Formula & Symmetry & Functional & Result \\
\hline
cubic TaO & Pm-3m, #221 & DFT (r2SCAN) & volume of the conventional unit cell (Z = 3) 74.52 Å³ \\
Ni2MnIn & Fm-3m & MACE-MPA-0 (machine-learned potential) & volume of the conventional unit cell 224.4 Å³; number of atoms in the cell 16 \\
Ti2SO & Imm2 & MACE-MPA-0 (machine-learned potential) & volume of the conventional unit cell 108.4 Å³; number of formula units Z 2 \\
orthorhombic Ba3SrTi2O8 & Amm2, #38 & MACE-MPA-0 (machine-learned potential) & volume of the conventional unit cell (28 atoms) 430.1 Å³ \\
monoclinic Sr2BiNiO6 & P2_1/c, #14 & DFT (r2SCAN) & volume of the conventional unit cell 256.6 Å³; number of formula units Z 2 \\
Bi4Ru6O19 & P1 & DFT (r2SCAN) & volume of the conventional unit cell 362.2 Å³; number of formula units Z 1 \\
tetragonal Nb3Ge2 & P4/mbm, #127 & DFT (r2SCAN) & volume of the conventional unit cell (10 atoms) 167.4 Å³ \\
cubic AcCu3Tc4O12 & Im-3, #204 & DFT (r2SCAN) & volume of the conventional unit cell (40 atoms) 437.6 Å³ \\
trigonal Sr2CaF6 & P3_112, #151 & DFT (r2SCAN) & volume of the conventional unit cell (Z = 3) 411.5 Å³ \\
hexagonal ScC2 & P6/mmm, #191 & DFT (PBEsol) & volume of the conventional unit cell 24.63 Å³; number of formula units Z 1; volume per atom 8.209 Å³ \\
K3Nd3PaS8 & R-3m & r2SCAN+rVV10 & volume of the conventional unit cell (hexagonal axes, Z = 3) 1312 Å³; volume per atom 29.15 Å³ \\
orthorhombic Nb6SeS3 & Amm2, #38 & r2SCAN+D3(BJ) & volume of the conventional unit cell 355.0 Å³; number of formula units Z 2 \\
LiAlP2S6 & P-31c & HSE06+D3 & volume of the conventional unit cell 371.0 Å³; number of atoms in the cell 20 \\
Hf2ZrRh3 & P-3m1 & DFT (r2SCAN) & volume of the conventional unit cell (6 atoms) 104.8 Å³ \\
tetragonal AgAuZnSiTe4 & I-4, #82 & hybrid DFT (HSE06) & volume of the conventional unit cell 476.2 Å³; number of atoms in the cell 16 \\
triclinic Ga2AlTe4 & P1, #1 & PET-OMat-S (machine-learned potential) & volume of the conventional unit cell 471.6 Å³; number of formula units Z 2 \\
rhombohedral AlGaP2 & R3m, #160 & GFN1-xTB (tight binding) & volume of the conventional unit cell (hexagonal axes) 262.9 Å³; number of formula units Z 3 \\
In3AlAs2Sb2 & P-4m2 & DFT (r2SCAN) & volume of the conventional unit cell 240.3 Å³; number of formula units Z 1; volume per atom 30.04 Å³ \\
cubic W4NiGaS8 & F-43m, #216 & DFT (PBEsol) & volume of the conventional unit cell 947.2 Å³; number of formula units Z 4 \\
trigonal GeSc4STe6 & P-3m1, #164 & r2SCAN+rVV10 & volume of the conventional unit cell (Z = 1) 333.9 Å³; volume per atom 27.82 Å³ \\
PbAu2O5 & C2/c & r2SCAN+rVV10 & volume of the conventional unit cell 427.8 Å³; number of atoms in the cell 32 \\
trigonal Sc3Pd2Cu & P-3m1, #164 & DFT (PBEsol) & volume of the conventional unit cell 206.0 Å³; number of atoms in the cell 12 \\
monoclinic In2GaBP4 & Pm, #6 & LAK & volume of the conventional unit cell 168.7 Å³; number of atoms in the cell 8; volume per atom 21.09 Å³ \\
cubic Ho4Rh7Ge6 & Im-3m, #229 & DFT (r2SCAN) & volume of the conventional unit cell 575.3 Å³; number of atoms in the cell 34 \\
rock-salt AgI & - & r2SCAN+rVV10 & volume of the conventional unit cell (8 atoms) 223.7 Å³ \\
wurtzite AlN & P6_3mc, #186 & SevenNet-l3i5+D3(BJ) (machine-learned potential) & volume of the conventional unit cell (Z = 2) 41.63 Å³ \\
BaY3Pd & Pm-3m & SCAN+rVV10 & volume of the conventional unit cell 173.8 Å³; number of atoms in the cell 5 \\
orthorhombic MgZnTe2 & Pmc2_1, #26 & DFT (PBE) & volume of the conventional unit cell 256.0 Å³; number of formula units Z 2; volume per atom 32.00 Å³ \\
cubic Ac2GaAlO6 & Fm-3m, #225 & DFT (r2SCAN) & volume of the conventional unit cell 475.2 Å³; number of formula units Z 4 \\
AgAuS2 & C2/m & DFT-LDA & volume of the conventional unit cell 150.6 Å³; number of atoms in the cell 8; volume per atom 18.83 Å³ \\
hexagonal LaAuGe & P6_3mc, #186 & SevenNet-l3i5 (machine-learned potential) & volume of the conventional unit cell 145.2 Å³; number of formula units Z 2 \\
triclinic Ag3RuS8 & P1, #1 & optB86b-vdW & volume of the conventional unit cell 238.7 Å³; number of atoms in the cell 12 \\